Calculated properties

compound; space group; method; remark; result
NbO; No. 221; GGA-PBEsol; -; unit cell volume (6 atoms) 73.50 Å³
Au3GaTe4; No. 121; GGA-PBEsol; -; "unit cell volume 469.6 Å³; number of atoms in the cell 16"
MgCd3(SeO3)4; P-1; r²SCAN; -; "unit cell volume 589.2 Å³; number of formula units Z 2; volume per atom 14.73 Å³"
SrAu2O2; I41/amd; r²SCAN; -; unit cell volume (Z = 4) 350.6 Å³
InGe2SbSe5; P3m1; r²SCAN+rVV10; -; "unit cell volume 225.7 Å³; number of formula units Z 1; volume per atom 25.08 Å³"
MoSn3S6Se2; No. 12; r²SCAN; -; "unit cell volume 578.4 Å³; number of formula units Z 2; volume per atom 24.10 Å³"
WMo2S6; No. 8; PET-MAD-S 1.6+D3(BJ) (machine-learned potential); -; "unit cell volume 320.0 Å³; number of atoms in the cell 18; volume per atom 17.78 Å³"
Na2BaSrAs2; P-4m2; HSE; -; "unit cell volume 198.2 Å³; number of atoms in the cell 6"
MnTh2Se5; No. 15; r²SCAN+rVV10; -; unit cell volume (32 atoms) 794.2 Å³
AsTaO4; No. 65; GGA-PBE; -; unit cell volume (12 atoms) 149.2 Å³
HfTiTe4; P2/m; rev-vdW-DF2; -; "unit cell volume 168.8 Å³; number of atoms in the cell 6; volume per atom 28.14 Å³"
Co2Si3; No. 164; GGA-PBEsol; -; "unit cell volume (Z = 1) 58.08 Å³; volume per atom 11.62 Å³"
Ca2Pd6GeB; No. 166; r²SCAN; -; "unit cell volume (hexagonal axes, Z = 3) 528.0 Å³; volume per atom 17.60 Å³"
Ti3AuN; Cmcm; r²SCAN; -; unit cell volume (20 atoms) 282.2 Å³
Ag2HgSiS3Se; No. 8; HSE; -; "unit cell volume 374.1 Å³; number of atoms in the cell 16"
SiGe3O8; No. 65; GGA-PBE; -; "unit cell volume 221.0 Å³; number of formula units Z 2"
RaBaN2H2; No. 109; r²SCAN; -; "unit cell volume 439.9 Å³; number of atoms in the cell 24; volume per atom 18.33 Å³"
Zr3TiN4; No. 166; r²SCAN; -; unit cell volume (hexagonal axes, 24 atoms) 274.3 Å³
EuGdV2O8; I-4m2; r²SCAN; -; unit cell volume (24 atoms) 331.9 Å³
Zr2Co2Ag; No. 12; PET-OMat-S (machine-learned potential); -; "unit cell volume 166.0 Å³; number of formula units Z 2"
AgIn6Sb; No. 123; HSE; doubtful: the cell may not be fully relaxed; unit cell volume (8 atoms) 206.1 Å³
Rb2Ag2TiSe4; No. 21; AM05; -; "unit cell volume 528.3 Å³; number of atoms in the cell 18"
Pd3PtSn4; No. 6; HSE12s+SOC; -; "unit cell volume 153.8 Å³; number of formula units Z 1"
MgZnHg2SeTe3; No. 39; PET-OMat-S (machine-learned potential); -; "unit cell volume 1038 Å³; number of formula units Z 4"
HBO2; No. 19; r²SCAN; -; "unit cell volume 110.4 Å³; number of formula units Z 4"
TaNbCN; R3m; PET-OMat-S (machine-learned potential); -; "unit cell volume (hexagonal axes) 134.8 Å³; number of atoms in the cell 12; volume per atom 11.23 Å³"
Sr5Te2S2Se; No. 12; GGA-PBEsol; -; "unit cell volume 616.9 Å³; number of atoms in the cell 20; volume per atom 30.85 Å³"
SrIrPdO6; No. 149; PET-OMat-S (machine-learned potential); -; "unit cell volume 129.8 Å³; number of atoms in the cell 9"
Ga5AlPAs5; No. 156; GGA-PBEsol; -; unit cell volume (12 atoms) 266.8 Å³
Sc2InHf2N5; R-3m; MACE-MPA-0 (machine-learned potential); -; "unit cell volume (hexagonal axes) 405.7 Å³; number of formula units Z 3"
Ca3MoO6; No. 148; GGA-PBEsol; -; unit cell volume (hexagonal axes, Z = 6) 815.6 Å³
NiPbF6; R-3; r²SCAN; -; "unit cell volume (hexagonal axes) 320.5 Å³; number of formula units Z 3"